Si2(CN2)N2 in Aea2, titanium on the carbon site, reservoirs: phases into which the host would decompose
functional: r²SCAN with HSE06 band edges
formation energy E_f of the defect with charge +2 for a Fermi level at the top of the valence band: 2.25 eV
formation energy E_f of the defect with charge +1 for a Fermi level at the top of the valence band: 2.26 eV
formation energy E_f of the defect with charge 0 for a Fermi level at the top of the valence band: 3.89 eV
formation energy E_f of the defect with charge -1 for a Fermi level at the top of the valence band: 8.15 eV
formation energy E_f of the defect with charge -2 for a Fermi level at the top of the valence band: 12.53 eV
formation energy E_f of the defect with charge -3 for a Fermi level at the top of the valence band: 17.79 eV